{"formula": "LiV2B6", "sg": "P6/mmm", "xc": "r²SCAN", "absorptive part of the interband relative permittivity at 3 eV": 10, "absorptive part of the interband relative permittivity at 5 eV": 7.8}
{"formula": "Y4Pd2Zn", "sg": "R-3m", "xc": "r²SCAN", "absorptive part of the interband relative permittivity at 0.5 eV": 89, "absorptive part of the interband relative permittivity at 0.75 eV": 68, "absorptive part of the interband relative permittivity at 1 eV": 36, "absorptive part of the interband relative permittivity at 1.25 eV": 21, "absorptive part of the interband relative permittivity at 1.5 eV": 12, "absorptive part of the interband relative permittivity at 2 eV": 7.9}
{"formula": "TbSnGe", "sg": "Cmcm", "xc": "r²SCAN", "absorptive part of the interband relative permittivity at 0.5 eV": 58, "absorptive part of the interband relative permittivity at 0.75 eV": 36, "absorptive part of the interband relative permittivity at 1 eV": 21, "absorptive part of the interband relative permittivity at 1.25 eV": 20, "absorptive part of the interband relative permittivity at 1.5 eV": 20, "absorptive part of the interband relative permittivity at 2 eV": 16}
{"formula": "Ni8Au", "sg": "I4/mmm", "xc": "r²SCAN", "absorptive part of the interband relative permittivity at 3 eV": 9.6, "absorptive part of the interband relative permittivity at 5 eV": 5.4}
{"formula": "MgIn2Ga3", "sg": "C2/c", "xc": "r²SCAN", "absorptive part of the interband relative permittivity at 3 eV": 6.5, "absorptive part of the interband relative permittivity at 5 eV": 1.3}
{"formula": "La2Ni4PdP3", "sg": "P-4m2", "xc": "r²SCAN", "absorptive part of the interband relative permittivity at 3 eV": 11, "absorptive part of the interband relative permittivity at 5 eV": 8.7}
{"formula": "Mg3NbPd12", "sg": "P4/mmm", "xc": "r²SCAN", "absorptive part of the interband relative permittivity at 3 eV": 15, "absorptive part of the interband relative permittivity at 5 eV": 5.4}
{"formula": "TiPd2", "sg": "I4/mmm", "xc": "r²SCAN", "absorptive part of the interband relative permittivity at 0.5 eV": 30, "absorptive part of the interband relative permittivity at 0.75 eV": 26, "absorptive part of the interband relative permittivity at 1 eV": 16, "absorptive part of the interband relative permittivity at 1.25 eV": 14, "absorptive part of the interband relative permittivity at 1.5 eV": 12, "absorptive part of the interband relative permittivity at 2 eV": 21}
{"formula": "Heusler Cu2TiIn", "xc": "r²SCAN", "absorptive part of the interband relative permittivity at 0.5 eV": 7.2, "absorptive part of the interband relative permittivity at 0.75 eV": 16, "absorptive part of the interband relative permittivity at 1 eV": 19, "absorptive part of the interband relative permittivity at 1.25 eV": 19, "absorptive part of the interband relative permittivity at 1.5 eV": 20, "absorptive part of the interband relative permittivity at 2 eV": 11}
{"formula": "MgHfNiCu", "sg": "F-43m", "xc": "r²SCAN", "absorptive part of the interband relative permittivity at 0.5 eV": 100, "absorptive part of the interband relative permittivity at 0.75 eV": 40, "absorptive part of the interband relative permittivity at 1 eV": 19, "absorptive part of the interband relative permittivity at 1.25 eV": 12, "absorptive part of the interband relative permittivity at 1.5 eV": 8.7, "absorptive part of the interband relative permittivity at 2 eV": 11}
{"formula": "Ba2Rh2Sn3", "sg": "C2/m", "xc": "r²SCAN", "absorptive part of the interband relative permittivity at 0.5 eV": 39, "absorptive part of the interband relative permittivity at 0.75 eV": 23, "absorptive part of the interband relative permittivity at 1 eV": 23, "absorptive part of the interband relative permittivity at 1.25 eV": 15, "absorptive part of the interband relative permittivity at 1.5 eV": 15, "absorptive part of the interband relative permittivity at 2 eV": 14}
{"formula": "V2ZnAl", "sg": "P4/mmm", "xc": "r²SCAN", "absorptive part of the interband relative permittivity at 3 eV": 23, "absorptive part of the interband relative permittivity at 5 eV": 8.3}